Computed values

| formula | symmetry | theory | cell volume V [Å³] | number of formula units Z |
|---|---|---|---|---|
| trigonal MgZn<sub>2</sub>O<sub>3</sub> | #156 | PBE+D3(BJ) | 72.02 | 1 |